{"formula": "InBAsP", "sg": "R3m, #160", "xc": "PET-MAD-S 1.6 (machine-learned potential)", "conventional cell volume (hexagonal axes, 12 atoms) [Å³]": 230.4}
{"formula": "ThCr2Si2-type Pd2BaAs2", "sg": "I4/mmm, #139", "xc": "HSE", "unit-cell volume (Z = 2) [Å³]": 208.9, "volume per atom [Å³]": 20.89}
{"formula": "InScS3", "sg": "I41/amd, #141", "xc": "HSE06+D3", "unit-cell volume (Z = 16) [Å³]": 1787, "volume per atom [Å³]": 22.34}
{"formula": "WZrGe2Si2", "sg": "P4mm, #99", "xc": "GGA-PBEsol", "unit cell volume (Z = 1) [Å³]": 92.68}
{"formula": "Ag2ClI", "sg": "R-3m, #166", "xc": "GFN1-xTB (tight binding)", "cell volume V (hexagonal axes, 12 atoms) [Å³]": 302.6}
{"formula": "BeSi16C13N2", "sg": "Pm, #6", "xc": "r²SCAN", "cell volume (Z = 1) [Å³]": 336.0}
{"formula": "Sc2Al2C2Si", "sg": "R3m", "xc": "SevenNet-0 (machine-learned potential)", "cell volume (hexagonal axes) [Å³]": 337.3, "number of formula units Z": 3, "volume per atom [Å³]": 16.06}
{"formula": "ZnMgSSe", "sg": "R3m, #160", "xc": "PET-MAD-S 1.6 (machine-learned potential)", "conventional cell volume (hexagonal axes) [Å³]": 273.0, "number of atoms in the cell": 12, "volume per atom [Å³]": 22.75}
{"formula": "SnTi2PbO6", "sg": "P4mm, #99", "xc": "r²SCAN", "unit cell volume (10 atoms) [Å³]": 133.0, "volume per atom [Å³]": 13.30}
{"formula": "VMoC", "sg": "P31m", "xc": "r²SCAN", "unit-cell volume (Z = 3) [Å³]": 104.5, "volume per atom [Å³]": 11.61}
{"formula": "HgCd5Se4Te2", "sg": "P3m1, #156", "xc": "GGA-PBEsol", "unit cell volume [Å³]": 363.8, "number of atoms in the cell": 12}
{"formula": "Cu2As", "sg": "P4/nmm, #129", "xc": "r²SCAN", "unit-cell volume [Å³]": 83.88, "number of atoms in the cell": 6}
{"formula": "Tm3N2", "sg": "P-3m1, #164", "xc": "r2SCAN+rVV10", "conventional cell volume (Z = 1) [Å³]": 84.15}
{"formula": "NiPtFe4", "sg": "Pmmm, #47", "xc": "PET-OMat-S (machine-learned potential)", "remark": "doubtful: it relaxed to a cell whose proportions differ from the given one's by over 8%", "unit cell volume (6 atoms) [Å³]": 74.79}
{"formula": "MgO", "xc": "GGA-PBE", "unit cell volume [Å³]": 76.94, "number of atoms in the cell": 8}
{"formula": "PtTa", "sg": "Pmma, #51", "xc": "HISS", "unit cell volume (Z = 2) [Å³]": 63.96, "volume per atom [Å³]": 15.99}
{"formula": "NaNiF3", "sg": "Pm-3m, #221", "xc": "PBE+U", "remark": "doubtful", "unit cell volume [Å³]": 61.00, "number of formula units Z": 1}
{"formula": "FeMnGe2", "sg": "Cmmm, #65", "xc": "GGA-PBEsol", "unit cell volume [Å³]": 189.4, "number of atoms in the cell": 16, "volume per atom [Å³]": 11.84}
{"formula": "trirutile Ta2ZnO6", "xc": "r2SCAN+rVV10", "unit cell volume [Å³]": 204.8, "number of formula units Z": 2}
{"formula": "Cu2MoTi3", "sg": "P-3m1, #164", "xc": "vdW-DF-cx", "volume of the conventional unit cell [Å³]": 86.78, "number of atoms in the cell": 6}
{"formula": "CSi5N8", "sg": "F-43m", "xc": "GFN1-xTB (tight binding)", "cell volume V (Z = 4) [Å³]": 463.1}
{"formula": "RhMnTa2", "sg": "P4/mmm, #123", "xc": "r²SCAN", "cell volume [Å³]": 63.08, "number of atoms in the cell": 4}
{"formula": "NbSc2LiN4", "sg": "Fmm2, #42", "xc": "GGA-PBEsol", "unit cell volume [Å³]": 341.4, "number of atoms in the cell": 32}
{"formula": "Ag8Eu3B6", "sg": "Fmmm, #69", "xc": "PBE+U", "conventional cell volume (Z = 4) [Å³]": 1112}